crystal, space group, functional, mean atomic volume [Å3/atom]
Sr3ScMoO6, "R-3c, #167", r2SCAN meta-GGA, 14.1